Simulation summary

Compound; Space group; Functional; Result
tetragonal TaV2Be16C10; No. 123; DFT-r2SCAN; total magnetic moment per formula unit 0.00 μB
trigonal MnPtAsO6; No. 163; r2SCAN+rVV10; total spin moment 4.00 μB per formula unit